First-principles data

Al4P3As (P-4m2) by PBEsol → cell volume 168.1 Å³, number of formula units Z 1
BC8 Si by GFN1-xTB (tight binding) → volume of the unit cell (16 atoms) 322.6 Å³
Sc3Al2N5 (No. 12) by PBE → conventional cell volume 207.9 Å³, number of formula units Z 2
CuZn2(PO4)2 (No. 2) by r2SCAN → unit cell volume (Z = 1) 143.8 Å³
CsCl-type NbRu by SCAN → cell volume V (2 atoms) 31.46 Å³
WRhPt (No. 44) by AM05 → unit-cell volume (Z = 2) 86.75 Å³, volume per atom 14.46 Å³
WIn2OF5 (No. 107) by PET-OMat-S (machine-learned potential) → cell volume (18 atoms) 375.3 Å³
AgRh3As2Se6 (No. 1) by r2SCAN+rVV10 → cell volume (12 atoms) 226.0 Å³, volume per atom 18.83 Å³